{"formula": "tetragonal AsGe2O6", "sg": "P42/mnm", "xc": "r2SCAN, from the optical spectrum", "intraband plasma energy ħω_p [eV]": 2.49}
{"formula": "Zr10C9", "sg": "C2/c", "xc": "r2SCAN, from the optical spectrum", "intraband plasma energy ħω_p [eV]": 2.41}